DFT results

CoRh2Ge (space group I4/mmm)
functional: PBEsol+DMFT
largest lasting moment of a d shell in the paramagnet: 1.436 μB
largest instantaneous moment of a d shell: 1.825 μB
mass enhancement of the quasiparticles: 2.948

La0.8Mg0.12Sr0.08OxNy glass (N/(N+O) = 0.06)
functional: r2SCAN+rVV10
remark: a learned potential made the glass
density: 5.82 g/cm³

Fe4Rh2Pd3 (space group P-3m1)
functional: r2SCAN
reflectance (450 nm): 58 %
reflectance (550 nm): 59 %
reflectance (633 nm): 59 %
reflectance (650 nm): 59 %

MgZn2-type Mg2Eu
functional: r2SCAN
electrons per atom (filled shells, Eu 5d): 2.0
band centre from the Fermi level (filled shells, Eu 5d): -1.34 eV
electrons per atom (filled shells, Eu 4f): 6.9
band centre from the Fermi level (filled shells, Eu 4f): -0.45 eV

tetragonal PdO (space group P4_2/mmc)
functional: PBEsol
elastic constant C44: 28.01 GPa
Poisson's ratio (Hill average): 0.408
longitudinal speed of sound in a polycrystal: 5.287 km/s
transverse speed of sound in a polycrystal: 2.081 km/s
elastic Debye temperature: 304.2 K

CoK2Si4O10 (space group P-1)
functional: r2SCAN+U
electrons per atom (filled shells, O 2p): 5.2
band centre from the valence band top (filled shells, O 2p): -4.13 eV

PtNiCaSi2 (space group I-4m2)
functional: r2SCAN
quadrupole coupling size (Ni): 1.90 MHz
highest NQR line (Ni): 0.949 MHz
field gradient Vzz (Si): 0.97 ×10²¹ V/m²

AlAgCl5 (space group C2/c)
functional: r2SCAN+rVV10
mean Bader basin volume (Ag): 17.3 Å³
mean Bader basin volume (Al): 4.6 Å³
mean Bader basin volume (Cl): 31.7 Å³

TaMoO4 (space group I41md)
functional: r2SCAN+U
energy above hull: 205 meV/atom
density: 8.09 g/cm³
formation energy with spin-orbit coupling: -2.517 eV/atom

NaTlHgF6 (space group P42nm)
functional: r2SCAN
electron mass (in the ab plane): 0.52 m_e
electron mass (along c): 0.49 m_e

ScLi2SbSe4 (space group P2/m)
functional: HSE06
calculated band gap: 1.70 eV

UPd2S4 (space group I4_1/a)
functional: r2SCAN
bulk over shear modulus: 3.89
longitudinal sound speed: 4.32 km/s
transverse sound speed: 1.89 km/s
mean sound speed: 2.14 km/s
Debye temperature: 236 K
minimum lattice thermal conductivity: 0.62 W/(m K)

Ni5Fe4 (space group I4/mmm)
functional: PBEsol+DMFT
largest lasting moment of a d shell in the paramagnet: 2.285 μB
largest instantaneous moment of a d shell: 2.617 μB

Ba3Sn2O7 (space group Cmmm), electrons
functional: HSE06+SOC
Seebeck coefficient at 900 K (doping 1e+18 per cm³): -495 μV/K
Seebeck coefficient at 900 K (doping 1e+19 per cm³): -300 μV/K
Seebeck coefficient at 900 K (doping 1e+20 per cm³): -126 μV/K

stannite ZnCu2GeS4 (space group I-42m)
functional: r2SCAN
shear modulus: 37 GPa
Young's modulus: 97 GPa

Hf3SnC2 (space group P63/mmc)
functional: r2SCAN
width of hyperbolic range: 0.00 eV
mean interband ε2 from 800 to 2500 nm: 24

Ga2ZnNb (space group I-4m2)
functional: r2SCAN
interband ε2 (0.5 eV): 6.5
interband ε2 (0.75 eV): 15
interband ε2 (1 eV): 24
interband ε2 (1.25 eV): 22
interband ε2 (1.5 eV): 13
interband ε2 (2 eV): 15

GaZnY2 (space group P4/mmm)
functional: r2SCAN
interband ε2 (3 eV): 16
interband ε2 (5 eV): 5.3

Cr5B3 (space group I4/mcm)
functional: PBEsol+DMFT
largest lasting moment of a d shell in the paramagnet: 0.188 μB
largest instantaneous moment of a d shell: 1.896 μB
mass enhancement of the quasiparticles: 1.241

ordered Mg0.25Cd0.75Te (space group P3m1), +1% uniaxial strain along [1-100]
functional: r2SCAN
lowest optical phonon at the zone centre (negative if imaginary): 24.28 cm⁻¹

FeInAs2O8 (space group I-4m2), (101) surface plane, In-terminated, with 2 O beneath, from the bulk band edges
functional: r2SCAN+U
surface ionization energy: 8.81 eV

Pm-3m RuAl(100) on Pmc21 AlGaN2(010) [wurtzite (10-10)]
functional: r2SCAN+rVV10
shortest distance across: 2.04 Å
interface dipole: -0.18 eV

Y5GeBi4 (space group I4/m)
functional: r2SCAN+rVV10
volume: 29.9 Å³/atom

In3Ag2La2 (space group C2/m)
functional: r2SCAN
electrons per atom (filled shells, La 5d): 2.2
band centre from the Fermi level (filled shells, La 5d): -1.73 eV
electrons per atom (filled shells, La 4f): 0.1
band centre from the Fermi level (filled shells, La 4f): -1.37 eV
electrons per atom (filled shells, Ag 4d): 9.7
band centre from the Fermi level (filled shells, Ag 4d): -5.13 eV

W3RuC2N2 (space group P3m1)
functional: PET-OMat-S (machine-learned potential)
lowest optical phonon at the zone centre (negative if imaginary): -72.09 cm⁻¹

CuPd3Se6 (space group R3)
functional: optB88-vdW
density of states within about 0.4 eV of the Fermi level: 0.452 states/eV per atom

Sn3O13P3 (space group P2_1/m)
functional: r2SCAN
mean Bader basin volume (Sn): 12.5 Å³
mean Bader basin volume (P): 2.9 Å³
mean Bader basin volume (O): 16.5 Å³

KPbDyBr6 (space group P-31c)
functional: r2SCAN+rVV10
mean electron effective mass: 3.10 m_e

HfTiN2 (space group P63/mmc)
functional: r2SCAN
resistivity times mean free path along worst axis: 248 ×10⁻¹⁶ Ω m²

Cr2GaKO8 (space group P-3)
functional: r2SCAN
mean electron effective mass: 2.40 m_e

AuS (space group C2/m)
functional: LDA
remark: doubtful: it relaxed to a cell whose proportions differ from the given one's by over 8%
formation energy: -0.06 eV/atom

IrCaSi2 (space group Cmcm)
functional: r2SCAN
mean Bader basin volume (Ca): 13.1 Å³
mean Bader basin volume (Ir): 26.6 Å³
mean Bader basin volume (Si): 16.7 Å³